Calculated properties

| Crystal | Space group | Method | Result |
|---|---|---|---|
| Ga1 Pt1 Y2 | P4/mmm | r2SCAN meta-GGA | energy above hull 108 meV/atom; cohesive energy 5.14 eV/atom; states at Fermi level 0.46 per eV per atom; unenhanced Sommerfeld coefficient 4.36 mJ/(mol K²); density 8.39 g/cm³; formation energy with spin-orbit coupling -0.934 eV/atom |
| Cu2 Mg1 Nd2 | P4/mbm | r2SCAN meta-GGA | energy above hull 0.0 meV/atom; states at Fermi level 0.88 per eV per atom; unenhanced Sommerfeld coefficient 10.40 mJ/(mol K²); density 6.28 g/cm³ |
| Hf1 Rh1 Ru1 Ti1 | P4mm | r2SCAN meta-GGA | energy above hull 76 meV/atom; cohesive energy 6.51 eV/atom; states at Fermi level 0.67 per eV per atom; unenhanced Sommerfeld coefficient 6.32 mJ/(mol K²); density 11.3 g/cm³; formation energy with spin-orbit coupling -0.820 eV/atom |
| Al1 Cu1 Y2 | P4/mmm | r2SCAN meta-GGA | energy above hull 35 meV/atom; cohesive energy 4.26 eV/atom; states at Fermi level 0.65 per eV per atom; unenhanced Sommerfeld coefficient 6.16 mJ/(mol K²); density 5.01 g/cm³ |